La6AuZn5 [Immm] by r2SCAN => N_5d(E$_{F}$) of La in states/(eV·La atom) 1.43, N_4f(E$_{F}$) of La in states/(eV·La atom) 0.13, N_5d(E$_{F}$) of Au in states/(eV·Au atom) 0.14, N_3d(E$_{F}$) of Zn in states/(eV·Zn atom) 0.021
V$_{6}$FeNi [Pm$\bar{3}$, cubic] by r2SCAN (remark: metallic, and in good metals electrons carry most of the heat) => Pugh's ratio B/G 1.84, P-wave velocity V$_{P}$ 6.99 km s⁻¹, shear wave velocity 3.92 km s⁻¹, average sound speed v$_{avg}$ 4.37 km s⁻¹, Θ$_{D}$ 561 K, minimum lattice thermal conductivity 1.5 W/m·K
Ca$_{4}$OCl$_{6}$ [P6$_{3}$mc, hexagonal] by r2SCAN => average volume per atom 22.1 Å3/atom
ZnGeAsP [I212121] by AMSET without the carriers' screening of phonons (r2SCAN's bands fitted to HSE06's, with spin-orbit coupling) => (S²σ)_max for hole doping along the highest-PF axis (AMSET, T = 600 K) 49.1 μW/(cm K²), electrical conductivity σ computed with AMSET for 10¹⁹ cm⁻³ hole doping at 600 K 144 S/cm, μ$_{p}$ from AMSET at 600 K and 10¹⁹ holes/cm³ 90 cm²/Vs
CaNiIn$_{2}$ [Cmcm, orthorhombic], (001) facet, slab thickness = 7.5 Å by PBEsol (remark: doubtful) => near-Fermi-level density of states (DOS, window half-width ≈ 0.2 eV) 0.639 states/eV per atom
orthorhombic Ge$_{2}$ON$_{2}$(100)/orthorhombic Ta$_{3}$N$_{5}$(001), coincidence cell 3 by r2SCAN+rVV10 => work of separation 2.25 J/m^2, d$_{min}$ (film–substrate) 1.89 Å, potential step due to the interface dipole 4.77 eV
Au2(SeO3)2(SeO4) [Cmc21], Sr on Au's site by HSE06 (remark: further charges may be stable) => transition level ε(0/-) measured from the VBM 1.28 eV, transition level ε(0/-) measured down from the CBM 1.38 eV
amorphous 85.7SiO$_{2}$·14.3Al$_{2}$O$_{3}$ by r2SCAN+rVV10 (remark: a learned potential made the glass) => vibrational specific heat (harmonic, T = 100 K) 0.266 J/(g K), vibrational specific heat (harmonic, T = 150 K) 0.420 J/(g K), vibrational specific heat (harmonic, T = 200 K) 0.549 J/(g K), vibrational specific heat (harmonic, T = 250 K) 0.658 J/(g K), vibrational specific heat (harmonic, T = 300 K) 0.748 J/(g K), vibrational specific heat (harmonic, T = 400 K) 0.886 J/(g K)
Ba$_{2}$InGeTe$_{5}$ [Cmc2$_{1}$, orthorhombic] by r2SCAN+rVV10 => In-site V$_{zz}$ 5.55 ×10²¹ V/m², asymmetry parameter of the electric field gradient at In 0.17, magnitude of the In quadrupole coupling constant 104 MHz, frequency of the uppermost In NQR line 17.2 MHz, Ge-site V$_{zz}$ -7.64 ×10²¹ V/m², asymmetry parameter of the electric field gradient at Ge 0.05
Al3TaO7 [C2221] by HSE06 => minimum optical phonon frequency ω$_{min}$ at the Γ point (imaginary modes negative) -267.0 cm^-1
orthorhombic TiNiSi [Pnma], dilute Te solute by r2SCAN (remark: it replaces Si; with a chemical potential of -1.8 eV for the replaced atom) => impurity solution energy relative to its pure element -0.05 eV
Mg$_{5}$AgGa$_{4}$ [P4/mmm, tetragonal] by r2SCAN => ε$_{1}$ at 633 nm -23, imaginary part of the relative permittivity at 633 nm 8.4
SmPdAs [P6$_{3}$mc, hexagonal] by r2SCAN => As-site V$_{zz}$ -5.49 ×10²¹ V/m², asymmetry parameter of the electric field gradient at As 0.00, magnitude of the As quadrupole coupling constant 41.3 MHz, frequency of the uppermost As NQR line 20.6 MHz
Rb$_{2}$Hg$_{2}$SnI$_{4}$ [I4/mmm, tetragonal] by r2SCAN+rVV10 => ε$_{1}$ at 633 nm 6.2, imaginary part of the relative permittivity at 633 nm 3.3
PtF4 [Fdd2], F vacancy, site 16b at 0.12 0.09 0.78 by DD-RSH-CAM => transition level ε(+/0) measured from the VBM 0.71 eV, transition level ε(+/0) measured down from the CBM 5.32 eV, transition level ε(0/-) measured from the VBM 4.94 eV, transition level ε(0/-) measured down from the CBM 1.09 eV
monoclinic NbAs$_{2}$(10$\bar{1}$)/cubic SnTe(100) by r2SCAN+rVV10 => d$_{min}$ (film–substrate) 2.78 Å, potential step due to the interface dipole 0.57 eV